formula	space group	method	remark	result
ZnHg2TeSSe	P2_1	PET-MAD-S 1.6 (machine-learned potential)	-	unit cell volume (Z = 2) 332.1 Å³; volume per atom 27.67 Å³
Rb<sub>3</sub>TaS<sub>2</sub>Se<sub>2</sub>	#42	PET-OMAD-S (machine-learned potential)	-	unit cell volume 1073 Å³; number of formula units Z 4
TlAlTi<sub>2</sub>S<sub>6</sub>	#25	PET-OMat-S (machine-learned potential)	doubtful: it relaxed to a cell whose proportions differ from the given one's by over 8%	unit cell volume 271.7 Å³; number of formula units Z 1
LiMg<sub>2</sub>O<sub>4</sub>	#74	r²SCAN	-	unit cell volume (Z = 4) 272.4 Å³; volume per atom 9.730 Å³